Calculated properties

According to HSE06, triclinic O7P2Zn2 (P-1) has a volume of the conventional unit cell of 125.1 Å³ and a number of atoms in the cell of 11.

According to PET-OMat-S (machine-learned potential), orthorhombic Co5TaTi6 (Immm) has a volume of the conventional unit cell (24 atoms) of 332.5 Å³.

According to PBEsol, cubic S2Sn (Fd-3m) has a unit cell volume of 1106 Å³ and a number of formula units Z of 16.

According to optB86b-vdW, orthorhombic ISbTe (Pnma) has a conventional cell volume of 422.6 Å³ and a number of atoms in the cell of 12.

At the optPBE-vdW level, tetragonal AgCuSe4SiZn (I-4) shows a cell volume V (16 atoms) of 380.2 Å³.

According to GFN1-xTB (tight binding), tetragonal ordered Ge0.375Si0.625 (I-42m) has a volume of the unit cell (16 atoms) of 365.4 Å³.

According to HSE06, tetragonal La3N3Ni (P4/mmm) has a volume of the unit cell (Z = 1) of 122.1 Å³ and a volume per atom of 17.44 Å³.

At the HSE06 level, orthorhombic ordered In0.25Al0.75N (Pmn2_1) shows a unit cell volume (16 atoms) of 183.4 Å³.